We ran vdW-DF-cx on tetragonal C2Sr in I4/mmm and found that its unit cell volume (6 atoms) is 112.9 Å³.
When In2Al3Sb5 in Imm2 is calculated with PET-MAD-S 1.6 (machine-learned potential), the volume of the unit cell (20 atoms) is 631.0 Å³.
We ran PBE+D3(BJ) on AsFHg2 in P3m1 and found that its cell volume (Z = 1) is 93.92 Å³ and its volume per atom is 23.48 Å³.
We ran DFT-PBEsol on Ir7RhNi2 intermetallic in P3m1 and found that its unit cell volume is 134.1 Å³ and its number of formula units Z is 1.
When AuCu3-type Ga3Np is calculated with SevenNet-l3i5 (machine-learned potential), the volume of the conventional unit cell is 77.83 Å³ and the number of formula units Z is 1.
We ran PET-OMat-S (machine-learned potential) on VMoCo4 intermetallic in C2/m and found that its unit-cell volume is 140.8 Å³ and its number of atoms in the cell is 12.
We ran OFR2 on V3Co2Ir intermetallic in C2/m and found that its unit cell volume is 145.2 Å³, its number of atoms in the cell is 12 and its volume per atom is 12.10 Å³.
When ZrRuN2 in R-3m is calculated with DFT-PBE, the volume of the unit cell (hexagonal axes, 12 atoms) is 128.6 Å³.
We ran r2SCAN+rVV10 on Ca3DyAs3 in Cc and found that its unit-cell volume is 687.7 Å³ and its number of atoms in the cell is 28.
When CuNbO3 (copper niobium oxide) in R-3 is calculated with DFT-r2SCAN, the unit cell volume (hexagonal axes, Z = 6) is 341.1 Å³.
When CaCl2IK in Cmcm is calculated with r2SCAN+rVV10, the volume of the unit cell (Z = 4) is 625.4 Å³.
When Cu3P (copper phosphide) in Pm-3m is calculated with DFT-HSE06, the volume of the unit cell is 85.51 Å³, the number of atoms in the cell is 4 and the volume per atom is 21.38 Å³.